PBEsol run on Fe2SN3 (Pm, monoclinic) finished: cell volume (Z = 1) = 52.04 Å³
HSE12s run on Au3Zn (P-6m2, hexagonal) finished: cell volume (Z = 1) = 67.59 Å³, volume per atom = 16.90 Å³
r2SCAN run on Y5Rh2Te (I4/mcm, tetragonal) finished: cell volume (32 atoms) = 812.5 Å³
PBEsol run on Pd4SiGe3 (Pm, monoclinic) finished: cell volume (8 atoms) = 124.0 Å³
r2SCAN+rVV10 run on Sc2CuAlO5 (P3m1, trigonal) finished: cell volume (9 atoms) = 102.6 Å³
r2SCAN+rVV10 run on Mg2CdZn2Te5 (I-4m2, tetragonal) finished: cell volume = 629.4 Å³, number of formula units Z = 2
r2SCAN run on TaSi (Pnma, orthorhombic) finished: cell volume (8 atoms) = 121.2 Å³, volume per atom = 15.15 Å³
r2SCAN+SOC run on Ti2CSn (R-3m, rhombohedral) finished: cell volume (hexagonal axes) = 181.0 Å³, number of atoms in the cell = 12
r2SCAN+rVV10 run on LuPbBi (P4/nmm, tetragonal) finished: cell volume = 171.9 Å³, number of formula units Z = 2, volume per atom = 28.65 Å³
r2SCAN+rVV10 run on NaV2F6 (P-31m, trigonal) finished: cell volume = 112.9 Å³, number of atoms in the cell = 9
PET-OMat-S (machine-learned potential) run on SrAsH (P21/m, monoclinic) finished: cell volume (Z = 2) = 135.5 Å³
MACE-MPA-0 (machine-learned potential) run on olivine-type BeAl2O4 finished: cell volume (Z = 4) = 234.8 Å³
PBE run on Zr5NiPb3 (P63/mcm, hexagonal) finished: cell volume = 395.8 Å³, number of atoms in the cell = 18
HSE06 run on YLuB2 (P-1) finished: cell volume (8 atoms) = 141.3 Å³
PET-OMat-S (machine-learned potential) run on InAl3N3Sb (Cm) finished: cell volume (16 atoms) = 256.8 Å³, volume per atom = 16.05 Å³
r2SCAN run on RhCoP (P4/nmm, tetragonal) finished: cell volume (6 atoms) = 70.50 Å³, volume per atom = 11.75 Å³
r2SCAN run on cubic K2SiH6 finished: cell volume (36 atoms) = 466.6 Å³
HSE06 run on BaPt2In2 (I4/mmm) finished: cell volume = 243.8 Å³, number of formula units Z = 2
r2SCAN+rVV10 run on Y3SbS6 (R-3, rhombohedral) finished: cell volume (hexagonal axes) = 1519 Å³, number of atoms in the cell = 60
EAM (force field) run on HfGa2-type TiAl2 finished: cell volume (24 atoms) = 398.4 Å³, volume per atom = 16.60 Å³
r2SCAN run on Hf9Re4Fe (P63/mmc) finished: cell volume = 532.8 Å³, number of atoms in the cell = 28
PBEsol run on Ag12In2GaSn (I4/mmm, tetragonal) finished: cell volume = 554.5 Å³, number of atoms in the cell = 32
MACE-MPA-0 (machine-learned potential) run on PbSnO3 (I4/mcm) finished: cell volume = 279.1 Å³, number of formula units Z = 4, volume per atom = 13.96 Å³
r2SCAN+U run on Rb2BaPu2O7 (I4/mmm, tetragonal) finished: cell volume (24 atoms) = 428.4 Å³
HSE06 run on Y2HfC3 (I4/mmm, tetragonal) finished: cell volume = 178.4 Å³, number of formula units Z = 2
vdW-DF-cx run on Ge3N4 (I-43d) finished: cell volume (28 atoms) = 322.1 Å³, volume per atom = 11.50 Å³
CHGNet 0.3.0 (machine-learned potential) run on rutile HfO2 (P42/mnm, tetragonal) finished: cell volume (6 atoms) = 76.33 Å³
vdW-DF2 run on AlGaN2 (P3m1, trigonal) finished: cell volume = 47.59 Å³, number of formula units Z = 1
HISS run on SrLa2Te2F4 (I4/mmm, tetragonal) finished: cell volume = 379.5 Å³, number of atoms in the cell = 18
r2SCAN run on ZnCN2 (R-3m, rhombohedral) finished: cell volume (hexagonal axes) = 127.1 Å³, number of formula units Z = 3, volume per atom = 10.59 Å³
BLYP run on CsBiO3 (Pm-3m, cubic) finished: cell volume = 94.83 Å³, number of formula units Z = 1, volume per atom = 18.96 Å³
HSE06+D3 run on VOF3 (P42nm, tetragonal) finished: cell volume = 269.8 Å³, number of formula units Z = 4